Simulation summary

Q: What does r²SCAN+D4 give for GeF2 (germanium difluoride) (P212121)?
A: The net moment is 0.00 μB/formula unit.

Task: estimate the r²SCAN+rVV10 result for ZnIn6SiAs2Se9 (P3m1).
Answer: net magnetic moment 0.00 μB per formula unit

Q: What does GGA-PBEsol give for Co2NiAg (P3m1) (remark: another spin order may be lower)?
A: The total spin moment is 3.83 μB/formula unit.

Task: estimate the r²SCAN result for Fe2Pd5 (C2/c).
Answer: total magnetic moment 8.28 μB/formula unit

Q: What does r²SCAN give for Na3Ni7Al6O24 (Amm2) (remark: the magnetic order is undecided)?
A: The net moment is 3.00 μB/formula unit.

Q: What does r²SCAN give for Tc3As7 (R3)?
A: The magnetic moment is 0.00 μB per formula unit.

Task: estimate the r²SCAN+U result for Li4Fe3O8 (P1).
Answer: magnetic moment per formula unit 0.00 μB

Q: What does r²SCAN give for La3Ni4P4O2 (I4/mmm)?
A: The net moment is 0.00 μB/formula unit.

Q: What does r²SCAN give for Ag26CuF27 (Fm-3m) (remark: the magnetic order is undecided)?
A: The magnetic moment per formula unit is 0.86 μB.

Q: What does AM05 give for TiMo3C4 (P-6m2)?
A: The total magnetic moment per formula unit is 0.00 μB.

Q: What does r²SCAN give for Ni5Pt3 (Immm)?
A: The magnetic moment is 5.35 μB/formula unit.

Task: estimate the r²SCAN result for Na2LiSn (R-3m).
Answer: total magnetic moment 0.00 μB per formula unit

Task: estimate the r²SCAN+U result for Cs12Fe2Mo3O18 (Cm).
Answer: net moment 0.00 μB/formula unit

Q: What does r²SCAN give for MnFe2 (P-3m1) (remark: another spin order may be lower)?
A: The net magnetic moment per f.u. is 5.71 μB.

Task: estimate the r²SCAN result for Sc3BN (Cmcm).
Answer: total spin moment 0.36 μB/formula unit

Task: estimate the r²SCAN result for EuZn5 (P6/mmm).
Answer: net moment 0.00 μB/formula unit

Q: What does r²SCAN give for Fe2Ni5Zn (I4/mmm)?
A: The total magnetic moment is 8.29 μB/formula unit.

Task: estimate the GGA-PBEsol result for La2TiMnO6 (P4/mmm) (remark: another spin order may be lower).
Answer: net moment 3.13 μB/formula unit

Q: What does r²SCAN+rVV10 give for CaEu2Zn (P4/mmm)?
A: The total spin moment per formula unit is 0.00 μB.

Task: estimate the r²SCAN result for CaAlSn5 (P-3m1).
Answer: total magnetic moment per formula unit 0.00 μB

Task: estimate the r²SCAN result for Mn2RuP (P4/mmm).
Answer: net magnetic moment 0.00 μB per formula unit

Q: What does r²SCAN+rVV10 give for SnSb2Te4 (R3m)?
A: The net moment is 0.00 μB/formula unit.

Task: estimate the r²SCAN+U result for SrMnF6 (R-3) (remark: the magnetic order is undecided).
Answer: total spin moment 3.00 μB/formula unit

Task: estimate the r²SCAN result for Rb3PdO2 (P41212) (remark: the magnetic order is undecided).
Answer: magnetic moment 1.00 μB per formula unit

Task: estimate the r²SCAN result for Li2Ca (I4/mmm).
Answer: net magnetic moment 0.00 μB per formula unit

Q: What does r²SCAN give for Ti6O (P-31c)?
A: The magnetic moment is 0.00 μB per formula unit.

Task: estimate the r²SCAN result for NaZnP (P-6m2).
Answer: total magnetic moment 0.00 μB per formula unit

Task: estimate the r²SCAN result for PtGa (Pnma).
Answer: total magnetic moment 0.00 μB/formula unit

Q: What does r²SCAN give for Ni2GaAl2 (P-3m1)?
A: The total magnetic moment is 0.00 μB per formula unit.

Task: estimate the AM05+U+SOC result for La6IrO12 (R-3) (remark: other calculations of this phase find no net moment).
Answer: magnetic moment 2.53 μB/formula unit

Q: What does r²SCAN give for Ta6PdC5 (P63/mmc)?
A: The total magnetic moment per formula unit is 0.00 μB.

Q: What does rVV10 give for LaVMnP2 (I-4m2) (remark: doubtful; another spin order may be lower)?
A: The total magnetic moment is 1.25 μB/formula unit.